Calculated properties

crystal  space group  theory  remark  result  lab value
CdI2-type platinum diselenide  -  Boltzmann equation in r2SCAN+rVV10  without scattering by electrons  ratio of maximum to minimum directional lattice thermal conductivity at room temperature from the Boltzmann transport equation with the r2SCAN functional 17.92; κ_lat along the lowest-conductivity axis (T = 300 K, BTE, r²SCAN) 3.02 W/m·K; mean phonon thermal conductivity κph at room temperature calculated using r2SCAN with van der Waals corrections 37.06 W/m·K  thermal conductivity = 38.9 W/(m K) (in the basal plane, 42 nm thick flake, from Eg mode, optothermal Raman)
Ga4GeSb2Se  I-42m  Boltzmann equation in r2SCAN+rVV10  -  ratio of maximum to minimum directional lattice thermal conductivity at room temperature from the Boltzmann transport equation with the r2SCAN functional 1.10; κ_lat along the lowest-conductivity axis (T = 300 K, BTE, r²SCAN) 9.36 W/m·K; r2SCAN+vdW average phonon linewidth-to-frequency ratio at room temperature 0.9 %; directionally averaged lattice thermal conductivity κL at room temperature from the r2SCAN phonon BTE 9.97 W/m·K  -